DFT results

Calculations on VFeCl6 (C2/c) with r2SCAN+U+rVV10 yield a layer net moment of 3 μB per formula unit, a layer thickness between outermost nuclei of 2.76 Å, a layer spacing in the crystal of 5.80 Å and a shortest contact between layers of 3.63 Å. Calculations on I4/mmm TaNi2(110) on I41/a SrZnF4(001) with r2SCAN+rVV10 (remark: this method failed a lab check: work of separation) yield a work of separation of 1.63 J/m². Calculations on Fe4HfP12 (Im-3) with r²SCAN yield a states at the Fermi level per eV per atom of its element (Hf 5d) of 0.32, a states at the Fermi level per eV per atom of its element (Fe 3d) of 0.063 and a states at the Fermi level per eV per atom of its element (P 3p) of 0.019. Calculations on Ga3Ir4Zr (P4/mmm) with r²SCAN yield an interband ε2 (0.5 eV) of 35, an interband ε2 (0.75 eV) of 22, an interband ε2 (1 eV) of 18, an interband ε2 (1.25 eV) of 12, an interband ε2 (1.5 eV) of 11 and an interband ε2 (2 eV) of 19. Calculations on cubic perovskite SrFeO3 (Pm-3m) with r2SCAN+U yield a states at the Fermi level per eV per atom of its element (Sr 4d) of 0.002, a states at the Fermi level per eV per atom of its element (Fe 3d) of 0.11 and a states at the Fermi level per eV per atom of its element (O 2p) of 0.13. Calculations on amorphous Ti0.82Al0.18O1.91 with r2SCAN+rVV10 (remark: a learned potential made the glass) yield a density of 3.815 g/cm³, a Young's modulus of 131.914 GPa, a mean coordination of the cations of 5.456, a mean bond length of 1.919 Å and a formation energy of -3.277 eV/atom. Calculations on SrY2In2 (P4/mbm) with r²SCAN yield a states at the Fermi level per eV per atom of its element (Sr 4d) of 0.38, a states at the Fermi level per eV per atom of its element (Y 4d) of 1.05, a states at the Fermi level per eV per atom of its element (In 5s) of 0.041 and a states at the Fermi level per eV per atom of its element (In 5p) of 0.46. Calculations on InSrI3 (Cmcm) with r2SCAN+rVV10 yield a density of 4.62 g/cm³, an energy above competing phases of 24 meV/atom and a cohesive energy of 3.14 eV/atom.